First-principles data

r2SCAN+rVV10 predicts that Rb2PrCl5 [Pnma] (temp. 300 K) has a frequency at which the normalised accumulated lattice thermal conductivity for 100 nm crystallites reaches 50% of 32 cm-1 and a frequency at which the normalised accumulated lattice thermal conductivity for 100 nm crystallites reaches 90% of 93 cm-1.
r2SCAN gives Dy(SeO3)Cl [Pnma] (temp. 600 K) a frequency at which the normalised accumulated lattice thermal conductivity for 100 nm crystallites reaches 50% of 46 cm-1 and a frequency at which the normalised accumulated lattice thermal conductivity for 100 nm crystallites reaches 90% of 208 cm-1.
r2SCAN+U gives MgMn2(PO4)2 [P-1] (temp. 600 K) a frequency at which the normalised accumulated lattice thermal conductivity for 100 nm crystallites reaches 50% of 76 cm-1 and a frequency at which the normalised accumulated lattice thermal conductivity for 100 nm crystallites reaches 90% of 295 cm-1.
r2SCAN gives Ba3ZnSb2O9 [P63/mmc] (at 300 K) a frequency at which the normalised accumulated lattice thermal conductivity for 100 nm crystallites reaches 50% of 81 cm-1 and a frequency at which the normalised accumulated lattice thermal conductivity for 100 nm crystallites reaches 90% of 361 cm-1.
r2SCAN gives Rh2(SeO3)3 [P63/m] (at 600 K) a frequency at which the normalised accumulated lattice thermal conductivity for 100 nm crystallites reaches 50% of 47 cm-1 and a frequency at which the normalised accumulated lattice thermal conductivity for 100 nm crystallites reaches 90% of 141 cm-1.
r2SCAN+rVV10 gives CaSn4Te5 [Immm] (at 300 K) a frequency at which the normalised accumulated lattice thermal conductivity for 100 nm crystallites reaches 50% of 55 cm-1 and a frequency at which the normalised accumulated lattice thermal conductivity for 100 nm crystallites reaches 90% of 93 cm-1.
r2SCAN predicts that PrV2O6(IO3) [Pbcm] (temp. 600 K) has a frequency at which the normalised accumulated lattice thermal conductivity for 100 nm crystallites reaches 50% of 78 cm-1 and a frequency at which the normalised accumulated lattice thermal conductivity for 100 nm crystallites reaches 90% of 611 cm-1.